First-principles data

When Cd3(CO3)(SeO3)(OH)2 (Pnma) is calculated with r²SCAN+rVV10, the conduction-band effective mass is 0.88 m0.
We ran GGA-PBEsol on Sr2OPo (No. 129) (shear strain of +1.5% between the [001] and [110] directions) and found that its calculated E_gap is 1.7 eV.